crystal  symmetry  system  functional  remark  result
MgAl2O4  Cmcm, No. 63  thulium-for-magnesium substitution  r2SCAN with HSE06 band edges  further charges may be stable  number of unpaired non-4f electrons (q = +1) 0.00; number of unpaired non-4f electrons (q = 0) 1
double perovskite Ba2DySbO6  -  vacant dysprosium site  r2SCAN with HSE06 band edges  further charges may be stable  number of unpaired non-4f electrons (q = +1) 2; number of unpaired non-4f electrons (q = -2) 1; number of unpaired non-4f electrons (q = -3) 0.00
RbMoO3(IO3)  Pna21, No. 33  praseodymium-for-rubidium substitution  r2SCAN with HSE06 band edges  further charges may be stable  number of unpaired non-4f electrons (q = +2) 0.00; number of unpaired non-4f electrons (q = +1) 1
Na3BP2  P21/c, No. 14  gadolinium-for-sodium substitution, 4e site (0.24, 0.07, 0.98)  r2SCAN with HSE06 band edges  -  number of unpaired non-4f electrons (q = +2) 0.00; number of unpaired non-4f electrons (q = +1) 1; number of unpaired non-4f electrons (q = -1) 1
monoclinic Dy2O3  C2/m, No. 12  zirconium-for-dysprosium substitution, Wyckoff position 4i (0.47, 0, 0.19)  r2SCAN with HSE06 band edges  further charges may be stable  number of unpaired non-4f electrons (q = +1) 0.00; number of unpaired non-4f electrons (q = 0) 1
sanbornite (BaSi2O5)  -  neodymium-for-barium substitution  r2SCAN with HSE06 band edges  further charges may be stable  number of unpaired non-4f electrons (q = +1) 0.00; number of unpaired non-4f electrons (q = 0) 1
KTbS2  R-3m, No. 166  terbium self-interstitial  r2SCAN+rVV10 with HSE06 band edges  -  number of unpaired non-4f electrons (q = +3) 0.00; number of unpaired non-4f electrons (q = +2) 1; number of unpaired non-4f electrons (q = 0) 3
rhombohedral SmOF  -  samarium self-interstitial  r2SCAN with HSE06 band edges  -  number of unpaired non-4f electrons (q = +3) 0.00; number of unpaired non-4f electrons (q = +2) 1; number of unpaired non-4f electrons (q = +1) 2; number of unpaired non-4f electrons (q = 0) 1; number of unpaired non-4f electrons (q = -1) 0.00
SrGeO3  P-1, No. 2  erbium-for-strontium substitution, Wyckoff position 2i (0.42, 0.85, 0.34)  r2SCAN with HSE06 band edges  -  number of unpaired non-4f electrons (q = +1) 0.00; number of unpaired non-4f electrons (q = 0) 1; number of unpaired non-4f electrons (q = -1) 0.00
CsErCdTe3  Cmcm, No. 63  magnesium-for-erbium substitution  r2SCAN+rVV10 with HSE06 band edges  further charges may be stable  number of unpaired non-4f electrons (q = 0) 1; number of unpaired non-4f electrons (q = -1) 0.00
ordered CuAlSe0.5S1.5  C2, No. 5  neodymium-for-copper substitution  r2SCAN with HSE06 band edges  -  number of unpaired non-4f electrons (q = +2) 0.00; number of unpaired non-4f electrons (q = +1) 1; number of unpaired non-4f electrons (q = 0) 0.00; number of unpaired non-4f electrons (q = -1) 1